Calculated properties

- barium silver tin selenide (BaAg2SnSe4) (space group I222): HSE06 + spin-orbit coupling undoped conductivity over relaxation time (600 K) 0.00047 ×10¹⁸ per Ω m s, undoped conductivity over relaxation time (900 K) 0.015 ×10¹⁸ per Ω m s